Simulation summary

With SCAN, we obtain for CaPdP in P63/mmc, #194 (biaxially strained by +2% in the (10-10) plane) an electronic density of states near the Fermi level (within about 0.2 eV) of 0.546 states/eV per atom.
Calculations on VCu2 in P6/mmm, #191 with PBEsol yield an electronic density of states near the Fermi level (within about 0.2 eV) of 0.388 states/eV per atom, a mean magnitude of the group velocity on the Fermi surface of 3.789 10⁵ m/s, a shear modulus (VRH average) of 89.28 GPa, an E_VRH of 231.4 GPa, an elastic tensor component C11 of 352.6 GPa and an elastic tensor component C12 of 129.1 GPa.
Calculations on Nb5Ni in Cmmm (at 5 GPa) with PBEsol yield an electronic density of states near the Fermi level (within about 0.2 eV) of 0.954 states/eV per atom.
Calculations on MgTi2C in R3m, #160 with r2SCAN yield an electronic density of states near the Fermi level (within about 0.2 eV) of 0.637 states/eV per atom, a mean magnitude of the group velocity on the Fermi surface of 3.064 10⁵ m/s, an orientationally averaged unscreened plasma frequency of 3.664 eV, an ωp (basal plane) of 4.168 eV, an unscreened plasma frequency along c of 2.349 eV and a direction-averaged resistivity scaling figure of merit (ρ0λ) of 14.63 10⁻¹⁶ Ω m².
Calculations on ordered Ta0.5Nb0.5As0.5P0.5 in Pmm2, #25 (under biaxial strain of -3% in the (001) plane, other dimensions fixed) with HSE06 yield an electronic density of states near the Fermi level (within about 0.2 eV) of 0.090 states/eV per atom, an E(ε) − E(0) of 50.74 meV atom⁻¹ and a mean in-plane normal stress in the tension-positive convention of -17.60 GPa.
With HSE06, we obtain for TaB4 in P63/mmc, #194 an electronic density of states near the Fermi level (within about 0.2 eV) of 0.176 states/eV per atom.
Calculations on HfTi2Cu2NiAl3 in Amm2, #38 with r2SCAN yield an electronic density of states near the Fermi level (within about 0.2 eV) of 0.454 states/eV per atom.
Calculations on PtGe2 in Fm-3m, #225 (cell parameters taken from PtSn2) with HSE12s+SOC yield an electronic density of states near the Fermi level (within about 0.2 eV) of 0.420 states/eV per atom and a mean magnitude of the group velocity on the Fermi surface of 7.993 10⁵ m/s.
With HSE06+D3(BJ), we obtain for 1T-SiTe2 in P-3m1 (+2% uniaxial strain along [11-20]) an electronic density of states near the Fermi level (within about 0.2 eV) of 0.315 states/eV per atom, a mean magnitude of the group velocity on the Fermi surface of 5.320 10⁵ m/s, an E(ε) − E(0) of 1.159 meV atom⁻¹ and a uniaxial stress (tension positive) of 1.044 GPa.
With PBEsol, we obtain for Sb2O2Se in Immm, #71 (P = 0.5 GPa) an electronic density of states near the Fermi level (within about 0.2 eV) of 0.082 states/eV per atom.
Calculations on MoAs2 in Cmc21, #36 with r2SCAN+SOC yield an electronic density of states near the Fermi level (within about 0.2 eV) of 0.172 states/eV per atom.
With LAK, we obtain for MoNbAl6 in C2/m, #12 an electronic density of states near the Fermi level (within about 0.2 eV) of 0.147 states/eV per atom, a spin polarisation of the electronic states near the Fermi level of 13.91 % and a largest single-site spin moment (m_max) of 0.603 μ_B.
Calculations on ZrSn in Cmcm, #63 with PBEsol yield an electronic density of states near the Fermi level (within about 0.2 eV) of 0.451 states/eV per atom.
Calculations on InB3N2As2 in Cm, #8 (P = 3 GPa) with r2SCAN yield an electronic density of states near the Fermi level (within about 0.2 eV) of 0.199 states/eV per atom.
Calculations on SrPtGe3 in I4mm, #107 (P = 5 GPa) with HSE12 yield an electronic density of states near the Fermi level (within about 0.2 eV) of 0.248 states/eV per atom.
With PBEsol+SOC, we obtain for Na2Ag2GeSn in P-6m2 an electronic density of states near the Fermi level (within about 0.2 eV) of 0.375 states/eV per atom.
Calculations on Ag2IrNiCu2Al2 in P-4m2, #115 with BLYP yield an electronic density of states near the Fermi level (within about 0.2 eV) of 0.360 states/eV per atom.
Calculations on Sr2MgPd4Sb3 in P-4m2 (+3.6% biaxial strain in the (100) plane, other dimensions held) with PBEsol yield an electronic density of states near the Fermi level (within about 0.2 eV) of 0.447 states/eV per atom and a mean in-plane normal stress in the tension-positive convention of 5.881 GPa.
Calculations on FeN2(010) in Pnnm, #58 (9.1-Å-thick slab) with r2SCAN+rVV10 yield an electronic density of states near the Fermi level (within about 0.2 eV) of 0.265 states/eV per atom, a spin polarisation of the electronic states near the Fermi level of -10.96 % and a largest single-site spin moment (m_max) of 2.251 μ_B.
With PBEsol, we obtain for the (100) surface of Au2Ag3Zn6 in C2/m (12.5 Å film) an electronic density of states near the Fermi level (within about 0.2 eV) of 0.285 states/eV per atom.
Calculations on BaIr2P2 in I4/mmm with PBEsol yield an electronic density of states near the Fermi level (within about 0.2 eV) of 0.516 states/eV per atom, an orientationally averaged unscreened plasma frequency of 4.334 eV, an ωp (basal plane) of 4.301 eV, an unscreened plasma frequency along c of 4.398 eV, a direction-averaged resistivity scaling figure of merit (ρ0λ) of 14.47 10⁻¹⁶ Ω m² and a basal-plane ρλ of 14.79 10⁻¹⁶ Ω m².
Calculations on Zr2VS4Se2 in P3m1 (at 4 GPa) with HSE06+D3(BJ) yield an electronic density of states near the Fermi level (within about 0.2 eV) of 0.082 states/eV per atom, a spin polarisation of the electronic states near the Fermi level of 29.52 % and a largest single-site spin moment (m_max) of 1.357 μ_B.
With HSE06, we obtain for Sr2YCu3O6(101) in P4/mmm, #123 (7.1-Å-thick slab) an electronic density of states near the Fermi level (within about 0.2 eV) of 0.243 states/eV per atom.
Calculations on ZrCuGe2 in P4/nmm, #129 with LDA (VWN) yield an electronic density of states near the Fermi level (within about 0.2 eV) of 0.413 states/eV per atom.